Calculated properties

According to PET-OMAD-S (machine-learned potential), MgAl₂HfN₄ (P2/m) has a ΔHf of -1.42 eV per atom.
At the r²SCAN level, BaSnS₃ (C2/m) shows a ΔHf of -1.31 eV per atom.
According to r²SCAN+U, LiMnCrTi3(PO4)6 (R3) has a ΔHf of -2.73 eV per atom.
According to r²SCAN, H-phase Ti₂AlN has a ΔHf of -1.29 eV per atom.
At the r²SCAN level, δ-Y₂S₃ (P2₁/m) shows a ΔHf of -2.41 eV per atom. In the lab, it shows a formation enthalpy of -1180 kJ/mol, or -2.446 eV/atom (298 K).
According to r²SCAN, MgYScIn (F4̄3m) has a ΔHf of -0.39 eV per atom.
At the PET-OMat-S (machine-learned potential) level, HgZn3Se3Te (P3m1) shows a ΔHf of -0.49 eV per atom.
According to r²SCAN, La₂ScO₂ (I4/mmm) has a ΔHf of -2.16 eV per atom.
At the GGA-PBEsol level, Pt₄GeTe₅ (R3̄m) shows a ΔHf of -0.16 eV per atom.
At the r²SCAN level, TiW2 (Fmmm) shows a ΔHf of -0.01 eV per atom.
According to r²SCAN, YMgPd (P6̄2m) has a ΔHf of -0.69 eV per atom.
According to r²SCAN, LiCuPuSe3 (Cmcm) has a ΔHf of -1.22 eV per atom.
At the r²SCAN level, cubic AlP shows a ΔHf of -0.75 eV per atom. In experiments on it, the formation enthalpy is -166.5 kJ/mol (single crystal, 298 K).
According to r²SCAN, Ru₇Sn₃ (C2/m) has a ΔHf of 0.19 eV per atom.
At the GGA-PBEsol level, V₄NbC₄ (I4/m) shows a ΔHf of -0.58 eV per atom.
At the HSE level, Au6Ag (P4/mmm) shows a ΔHf of 0.05 eV per atom.
According to r²SCAN+U+rVV10, RbAg₂MnCl₈ (P1̄) has a ΔHf of -1.03 eV per atom.
At the r²SCAN+rVV10 level, Sn₂SeS (Pmc2₁) shows a ΔHf of -0.49 eV per atom.
According to r²SCAN+rVV10, C₅H₄CuNS (C2/c) has a ΔHf of 0.01 eV per atom.
At the r²SCAN level, Y₂PdPt (P4/mmm) shows a ΔHf of -1.09 eV per atom.
According to r²SCAN, TiGa₂Al₂ (C2/m) (non-spin-polarized) has a ΔHf of -0.31 eV per atom.
At the RPA@PBEsol level, NbCd₃ (Pm3̄m) (remark: doubtful: it includes the strain energy of another functional's geometry) shows a ΔHf of 0.05 eV per atom.
At the GGA-PBEsol level, NaCaN₄ (P4/mmm) shows a ΔHf of -0.25 eV per atom.
According to PET-OMAD-S (machine-learned potential), InAl₃P₂Sb₂ (C2) has a ΔHf of -0.27 eV per atom.
According to r²SCAN+rVV10, SrCaSn₄Se₆ (C2/m) (remark: doubtful: it includes the strain energy of another functional's geometry) has a ΔHf of -1.06 eV per atom.
According to r²SCAN, Fe₂CoAl₂B₂ (Cmmm) has a ΔHf of -0.38 eV per atom.
At the LAK level, In₂Al₂As₃Sb (R3m) (remark: doubtful: it includes the strain energy of another functional's geometry) shows a ΔHf of -0.38 eV per atom.
At the r²SCAN level, MgPd2Sb (Fm-3m) shows a ΔHf of -0.60 eV per atom.
According to MS2, K₂LiAgPbO₄ (Cm) (remark: doubtful: it includes the strain energy of another functional's geometry) has a ΔHf of -1.17 eV per atom.
At the HSE level, zinc-blende CdSe shows a ΔHf of -0.76 eV per atom. Measurements on CdSe (hexagonal, P63mc) find a formation enthalpy of -136 kJ/mol, or -0.705 eV/atom.
At the r²SCAN level, ZnCo2O4 (Fd-3m) shows a ΔHf of -1.50 eV per atom.
At the r²SCAN level, PtRhCuAl₃ (Pmm2) shows a ΔHf of -0.44 eV per atom.